Simulation summary

AsLaRh2Sb (P4/nmm) by r2SCAN meta-GGA -> Bader volume averaged over La sites 21.6 Å³, Bader volume averaged over Rh sites 19.6 Å³, Bader volume averaged over Sb sites 22.7 Å³, Bader volume averaged over As sites 17.8 Å³
Ga12PdSc4 (Im-3m) by r2SCAN meta-GGA -> Bader volume averaged over Sc sites 11.8 Å³, Bader volume averaged over Pd sites 19.9 Å³, Bader volume averaged over Ga sites 18.5 Å³
PtRhSr2Zn (Imm2) by r2SCAN meta-GGA -> Bader volume averaged over Sr sites 19.3 Å³, Bader volume averaged over Rh sites 26.9 Å³, Bader volume averaged over Pt sites 29.7 Å³, Bader volume averaged over Zn sites 19.5 Å³
In2RuSc2 (I4/mmm) by r2SCAN meta-GGA -> Bader volume averaged over Sc sites 11.7 Å³, Bader volume averaged over Ru sites 25.5 Å³, Bader volume averaged over In sites 27.2 Å³